{"compound": "LaFI₂", "system": "nanosheet, two monolayers in the same orientation, iodine above lanthanum", "method": "r²SCAN+D3(BJ)", "interlayer binding energy of the bilayer [J/m2]": 0.198}